Simulation summary

With DFT-r2SCAN, we obtain for MgV4Ru5 in P4/mmm a real part of the dielectric function at 633 nm of 12 and an imaginary part of the relative permittivity at 633 nm of 43.
Calculations on GeSi5C6 in #156 with DFT-r2SCAN yield a lowest optical phonon frequency at Γ (imaginary shown as negative) of 124.7 cm-1, an isotropic average of the lattice thermal conductivity tensor at room temperature of 217.0 W/m-K, a basal-plane (⊥ c) lattice thermal conductivity at room temperature of 271.4 W/m-K and a lattice thermal conductivity (κ_xx + κ_yy + κ_zz)/3 at room temperature with one isotope per element of 273.8 W/m-K.